Compound, Symmetry, Method, Result
TaWMo2P4, "Amm2, #38", LDA, unit cell volume 229.5 Å³; number of atoms in the cell 16
CaGd2Te4, "P2/m, #10", r²SCAN, volume of the unit cell (7 atoms) 248.6 Å³
Ga2VO4, Imma, r²SCAN+U+rVV10, unit cell volume 290.1 Å³; number of atoms in the cell 28
D03 Fe3Co, "Fm-3m, #225", EAM (force field), unit cell volume 184.9 Å³; number of formula units Z 4; volume per atom 11.56 Å³